## RbPaSnS4 (space group Imma)
r²SCAN+rVV10 shifted to the HSE06 gap results
calculated E_onset − Eg: 0.72 eV
direct absorption edge (α = 10 μm⁻¹): 3.07 eV
589 nm absorption coefficient due to k-conserving transitions: 0.85 per μm
photovoltaic efficiency limit of a 0.5 μm film from direct optical transitions: 13.7 %

## tetragonal Tl₆SI₄ (space group P4/mnc)
r²SCAN+rVV10 shifted to the HSE06 gap results
calculated E_onset − Eg: 0.21 eV
direct absorption edge (α = 10 μm⁻¹): 3.08 eV
589 nm absorption coefficient due to k-conserving transitions: 0.68 per μm
photovoltaic efficiency limit of a 0.5 μm film from direct optical transitions: 16.2 %

## Na2LiNpS4 (space group P2/m)
r²SCAN shifted to the HSE06 gap results
calculated E_onset − Eg: 0.22 eV
direct absorption edge (α = 10 μm⁻¹): 2.09 eV
photovoltaic efficiency limit of a 0.5 μm film from direct optical transitions: 21.6 %

## monoclinic USc₃S₆ (space group P2₁/m)
r²SCAN shifted to the HSE06 gap results
calculated E_onset − Eg: 0.01 eV
direct absorption edge (α = 10 μm⁻¹): 0.52 eV
589 nm absorption coefficient due to k-conserving transitions: 6.3 per μm
photovoltaic efficiency limit of a 0.5 μm film from direct optical transitions: 12.7 %

## rhombohedral Tl₂H₂Te (space group R3̄m)
r²SCAN shifted to the HSE06 gap + SOC results
calculated E_onset − Eg: 0.99 eV
direct absorption edge (α = 10 μm⁻¹): 1.58 eV
589 nm absorption coefficient due to k-conserving transitions: 32 per μm
photovoltaic efficiency limit of a 0.5 μm film from direct optical transitions: 0.8 %

## tetragonal NiCuTl₂Cl₆ (space group I4/mmm)
r²SCAN+U shifted to the HSE06 gap results
calculated E_onset − Eg: 0.01 eV
direct absorption edge (α = 10 μm⁻¹): 2.10 eV
589 nm absorption coefficient due to k-conserving transitions: 11 per μm
photovoltaic efficiency limit of a 0.5 μm film from direct optical transitions: 21.6 %

## LiAg3O2 (space group Ibam)
r²SCAN shifted to the HSE06 gap results
calculated E_onset − Eg: 0.57 eV
direct absorption edge (α = 10 μm⁻¹): 3.22 eV
589 nm absorption coefficient due to k-conserving transitions: 0.098 per μm
photovoltaic efficiency limit of a 0.5 μm film from direct optical transitions: 12.3 %

## triclinic Fe₂Ti₃VP₆O₂₄ (space group P1)
r²SCAN+U shifted to the HSE06 gap results
calculated E_onset − Eg: 0.00 eV
direct absorption edge (α = 10 μm⁻¹): 1.60 eV
589 nm absorption coefficient due to k-conserving transitions: 0.00 per μm
photovoltaic efficiency limit of a 0.5 μm film from direct optical transitions: 16.3 %

## trigonal WRb₂F₆ (space group P3̄m1)
r²SCAN+U shifted to the HSE06 gap results
calculated E_onset − Eg: 4.03 eV
direct absorption edge (α = 10 μm⁻¹): 6.32 eV
589 nm absorption coefficient due to k-conserving transitions: 0.15 per μm
photovoltaic efficiency limit of a 0.5 μm film from direct optical transitions: 1.1 %

## triclinic PuPbAg₂Cl₈ (space group P1̄)
r²SCAN+rVV10 shifted to the HSE06 gap results
calculated E_onset − Eg: 0.03 eV
direct absorption edge (α = 10 μm⁻¹): 1.22 eV
photovoltaic efficiency limit of a 0.5 μm film from direct optical transitions: 27.7 %

## rhombohedral GaBiNa₂Br₆ (space group R3)
r²SCAN shifted to the HSE06 gap + SOC results
calculated E_onset − Eg: 0.06 eV
direct absorption edge (α = 10 μm⁻¹): 2.37 eV
589 nm absorption coefficient due to k-conserving transitions: 3.3 per μm
photovoltaic efficiency limit of a 0.5 μm film from direct optical transitions: 24.7 %

## orthorhombic PdRb₂Br₃Cl (space group Amm2)
r²SCAN+rVV10 shifted to the HSE06 gap results
calculated E_onset − Eg: 0.90 eV
direct absorption edge (α = 10 μm⁻¹): 3.92 eV
589 nm absorption coefficient due to k-conserving transitions: 0.00 per μm
photovoltaic efficiency limit of a 0.5 μm film from direct optical transitions: 1.3 %

## orthorhombic Cu₂SiTe₃ (space group Fdd2)
r²SCAN+rVV10 shifted to the HSE06 gap results
calculated E_onset − Eg: 0.13 eV
direct absorption edge (α = 10 μm⁻¹): 1.53 eV
589 nm absorption coefficient due to k-conserving transitions: 20 per μm
photovoltaic efficiency limit of a 0.5 μm film from direct optical transitions: 25.0 %

## monoclinic Cu₂CeNa₂S₄ (space group C2/m)
r²SCAN shifted to the HSE06 gap results
calculated E_onset − Eg: 0.15 eV
direct absorption edge (α = 10 μm⁻¹): 2.06 eV
589 nm absorption coefficient due to k-conserving transitions: 13 per μm
photovoltaic efficiency limit of a 0.5 μm film from direct optical transitions: 25.7 %

## monoclinic RuMnLiO₆ (space group C2)
r²SCAN shifted to the HSE06 gap results
calculated E_onset − Eg: 0.03 eV
direct absorption edge (α = 10 μm⁻¹): 1.75 eV
589 nm absorption coefficient due to k-conserving transitions: 13 per μm
photovoltaic efficiency limit of a 0.5 μm film from direct optical transitions: 29.9 %

## triclinic C₁₆H₁₃NO₃ (space group P1̄)
r²SCAN+rVV10 shifted to the HSE06 gap results
calculated E_onset − Eg: 0.06 eV
direct absorption edge (α = 10 μm⁻¹): 2.69 eV
589 nm absorption coefficient due to k-conserving transitions: 0.00 per μm
photovoltaic efficiency limit of a 0.5 μm film from direct optical transitions: 8.6 %

## rhombohedral SnTl₃Na₃O₈ (space group R3̄m)
r²SCAN shifted to the HSE06 gap results
calculated E_onset − Eg: 0.72 eV
direct absorption edge (α = 10 μm⁻¹): 3.43 eV
589 nm absorption coefficient due to k-conserving transitions: 0.00 per μm
photovoltaic efficiency limit of a 0.5 μm film from direct optical transitions: 6.6 %

## monoclinic AgKRbSb (space group P2₁/m)
r²SCAN+rVV10 shifted to the HSE06 gap results
calculated E_onset − Eg: 0.50 eV
direct absorption edge (α = 10 μm⁻¹): 2.40 eV
589 nm absorption coefficient due to k-conserving transitions: 0.52 per μm
photovoltaic efficiency limit of a 0.5 μm film from direct optical transitions: 17.0 %

## tetragonal Au₂SrS₂ (space group I4₁/amd)
r²SCAN+rVV10 shifted to the HSE06 gap results
calculated E_onset − Eg: 0.04 eV
direct absorption edge (α = 10 μm⁻¹): 2.89 eV
589 nm absorption coefficient due to k-conserving transitions: 0.00 per μm
photovoltaic efficiency limit of a 0.5 μm film from direct optical transitions: 13.1 %

## rhombohedral MgPb₄Se₅ (space group R3̄m)
r²SCAN+rVV10 shifted to the HSE06 gap results
calculated E_onset − Eg: 0.89 eV
direct absorption edge (α = 10 μm⁻¹): 2.18 eV
589 nm absorption coefficient due to k-conserving transitions: 7.1 per μm
photovoltaic efficiency limit of a 0.5 μm film from direct optical transitions: 12.1 %

## orthorhombic CuLaCaSeS₂ (space group Cmcm)
r²SCAN shifted to the HSE06 gap results
calculated E_onset − Eg: 0.45 eV
direct absorption edge (α = 10 μm⁻¹): 3.61 eV
589 nm absorption coefficient due to k-conserving transitions: 0.00 per μm
photovoltaic efficiency limit of a 0.5 μm film from direct optical transitions: 9.0 %

## monoclinic Ta₂MnS₆ (space group C2/m)
r²SCAN+rVV10 shifted to the HSE06 gap results
calculated E_onset − Eg: 0.11 eV
direct absorption edge (α = 10 μm⁻¹): 0.65 eV
589 nm absorption coefficient due to k-conserving transitions: 20 per μm
photovoltaic efficiency limit of a 0.5 μm film from direct optical transitions: 13.9 %

## Ba3MnS5 (space group I4/mcm)
r²SCAN+rVV10 shifted to the HSE06 gap results
calculated E_onset − Eg: 0.08 eV
direct absorption edge (α = 10 μm⁻¹): 1.28 eV
589 nm absorption coefficient due to k-conserving transitions: 15 per μm
photovoltaic efficiency limit of a 0.5 μm film from direct optical transitions: 28.1 %

## orthorhombic Mg₄Te₃S (space group Pmm2)
r²SCAN+rVV10 shifted to the HSE06 gap results
calculated E_onset − Eg: 0.44 eV
direct absorption edge (α = 10 μm⁻¹): 4.35 eV
589 nm absorption coefficient due to k-conserving transitions: 0.00 per μm
photovoltaic efficiency limit of a 0.5 μm film from direct optical transitions: 4.1 %

## Li2SrUTe4 (space group P2/m)
r²SCAN+rVV10 shifted to the HSE06 gap results
calculated E_onset − Eg: 0.50 eV
direct absorption edge (α = 10 μm⁻¹): 2.50 eV
589 nm absorption coefficient due to k-conserving transitions: 1.1 per μm
photovoltaic efficiency limit of a 0.5 μm film from direct optical transitions: 17.3 %

## BaAmCl6 (space group R-3)
r²SCAN+rVV10 shifted to the HSE06 gap results
calculated E_onset − Eg: 0.34 eV
direct absorption edge (α = 10 μm⁻¹): 2.56 eV
589 nm absorption coefficient due to k-conserving transitions: 0.37 per μm
photovoltaic efficiency limit of a 0.5 μm film from direct optical transitions: 18.9 %

## Tl3NdTm2Se6 (space group C2/m)
r²SCAN+rVV10 shifted to the HSE06 gap results
remark: 4f levels left out
calculated E_onset − Eg: 1.10 eV
direct absorption edge (α = 10 μm⁻¹): 3.37 eV
589 nm absorption coefficient due to k-conserving transitions: 0.037 per μm
photovoltaic efficiency limit of a 0.5 μm film from direct optical transitions: 4.6 %

## orthorhombic CuYCaS₃ (space group Pnma)
r²SCAN shifted to the HSE06 gap results
calculated E_onset − Eg: 0.56 eV
direct absorption edge (α = 10 μm⁻¹): 3.56 eV
589 nm absorption coefficient due to k-conserving transitions: 0.016 per μm
photovoltaic efficiency limit of a 0.5 μm film from direct optical transitions: 9.4 %

## monoclinic AuMnCl₄ (space group C2/c)
r²SCAN+U+rVV10 shifted to the HSE06 gap results
calculated E_onset − Eg: 0.00 eV
direct absorption edge (α = 10 μm⁻¹): 0.97 eV
589 nm absorption coefficient due to k-conserving transitions: 7.1 per μm
photovoltaic efficiency limit of a 0.5 μm film from direct optical transitions: 31.0 %

## monoclinic CeIBr₃ (space group C2/m)
r²SCAN+rVV10 shifted to the HSE06 gap results
calculated E_onset − Eg: 0.01 eV
direct absorption edge (α = 10 μm⁻¹): 1.74 eV
589 nm absorption coefficient due to k-conserving transitions: 30 per μm
photovoltaic efficiency limit of a 0.5 μm film from direct optical transitions: 29.3 %

## monoclinic Mo₄CuGd₂KO₁₆ (space group C2/c)
r²SCAN shifted to the HSE06 gap results
calculated E_onset − Eg: 0.04 eV
direct absorption edge (α = 10 μm⁻¹): 2.27 eV
589 nm absorption coefficient due to k-conserving transitions: 0.00 per μm
photovoltaic efficiency limit of a 0.5 μm film from direct optical transitions: 19.3 %

## rhombohedral Tm₃SmLi₄Te₈ (space group R3̄m)
r²SCAN+rVV10 shifted to the HSE06 gap results
remark: 4f levels left out
calculated E_onset − Eg: 1.21 eV
direct absorption edge (α = 10 μm⁻¹): 2.89 eV
589 nm absorption coefficient due to k-conserving transitions: 0.18 per μm
photovoltaic efficiency limit of a 0.5 μm film from direct optical transitions: 8.2 %